Task: estimate the r2SCAN result for chalcopyrite CuGaS2 (space group I-42d).
Answer: reaction energy for loss of solid sulfur 1.25 eV per S atom and weight loss as sulfur in the first decomposition step 21.7 %